First-principles data

La2MgRh2 (P4/mbm) by DFT (r2SCAN) => conventional cell volume 235.6 Å³, number of atoms in the cell 10, volume per atom 23.56 Å³
MnW (#221) by SevenNet-0 (machine-learned potential) => cell volume V (Z = 1) 27.35 Å³, volume per atom 13.67 Å³
lead aluminate (PbAl2O4) (#40) by DFT (PBEsol) => unit cell volume 397.2 Å³, number of formula units Z 4
CuGa2AsTe2 (I-4m2) by DFT (r2SCAN) => conventional cell volume 308.8 Å³, number of formula units Z 2
TiRuO3 (#148) by SevenNet-l3i5 (machine-learned potential) (remark: doubtful: it relaxed to a cell whose proportions differ from the given one's by over 8%) => volume of the conventional unit cell (hexagonal axes) 314.6 Å³, number of atoms in the cell 30, volume per atom 10.49 Å³
RuCu4Au4 (#139) by DFT (r2SCAN) => unit cell volume (18 atoms) 263.9 Å³
MgZn3SSe3 (#156) by hybrid DFT (HSE06) => cell volume V 184.9 Å³, number of formula units Z 1
YZr8 (#191) by DFT (PBEsol) => volume of the unit cell (9 atoms) 206.7 Å³
Al2C (P-3) by DFT (r2SCAN) => cell volume V 927.4 Å³, number of formula units Z 24
AgZr2 (#139) by DFT (LDA) => conventional cell volume 120.1 Å³, number of atoms in the cell 6
K4Hf5O12 (#164) by DFT (r2SCAN) => conventional cell volume 300.7 Å³, number of atoms in the cell 21
LaSbO4 (Cmmm) by DFT (r2SCAN) => cell volume (Z = 2) 178.5 Å³
LiTaO2 (#194) by r2SCAN+D3(BJ) => cell volume 74.71 Å³, number of formula units Z 2, volume per atom 9.339 Å³
EuGa2O4 (#20) by r2SCAN+rVV10 => conventional cell volume (Z = 4) 406.6 Å³
Rb2NaNiCl6 (#164) by r2SCAN+U+rVV10 => unit-cell volume 259.4 Å³, number of formula units Z 1
PdNi3 (#65) by DFT (PBEsol) => unit cell volume 92.60 Å³, number of formula units Z 2, volume per atom 11.58 Å³
Al4BN4P (#160) by MACE-MPA-0 (machine-learned potential) => cell volume (hexagonal axes, Z = 3) 329.1 Å³
copper monoxide (CuO) (#131) by LAK => volume of the conventional unit cell 45.11 Å³, number of atoms in the cell 4, volume per atom 11.28 Å³
alpha-Sn (Fd-3m) by GFN1-xTB (tight binding) => volume of the conventional unit cell (8 atoms) 275.5 Å³
Ag2CuSn (#25) by DFT (r2SCAN) => cell volume 138.5 Å³, number of atoms in the cell 8
RbK4AuSb2 (#166) by vdW-DF-cx => cell volume V (hexagonal axes) 885.3 Å³, number of formula units Z 3
NaLi6Pb8Cl24 (#5) by HSEsol => conventional cell volume 4270 Å³, number of formula units Z 4
Mg4RhCu3 (#123) by DFT (PBEsol) => conventional cell volume (8 atoms) 119.3 Å³
CsRbThGeS4 (P2/m) by r2SCAN+SOC => volume of the unit cell (Z = 1) 235.1 Å³
CaCdLi10 (#191) by DFT (PBE) => unit cell volume 266.2 Å³, number of formula units Z 1
ZrV3Co2 (#42) by DFT (PBEsol) => volume of the unit cell 323.6 Å³, number of formula units Z 4, volume per atom 13.49 Å³
VCr2Si (#40) by DFT (r2SCAN) => unit cell volume (Z = 4) 188.2 Å³
Tl2Cr2As2O7 (#1) by PBE+U => unit cell volume (13 atoms) 267.0 Å³
Ba2Ca2IBr7 (#8) by rev-vdW-DF2 => volume of the unit cell (24 atoms) 924.7 Å³
SrCaAuO2Cl (#10) by DFT (PBEsol) => cell volume V (12 atoms) 240.4 Å³
C2H6Br2SSe (P21/c) by r2SCAN+rVV10 => cell volume V (48 atoms) 710.9 Å³
γ-GaSe (R3m) by DFT (LDA) => unit cell volume (hexagonal axes) 284.1 Å³, number of formula units Z 6